First-principles data

According to r2SCAN+rVV10, the (001) surface of Cs4PbO3 (P21) (ending in O over Cs, from the bulk band edges) has a surface ionisation energy of 2.5 eV.
According to HSE06, the (010) surface of BKLi2O3 (Pnma, orthorhombic) (Li-terminated, with O beneath, from the bulk band edges) has a surface ionisation energy of 5.9 eV.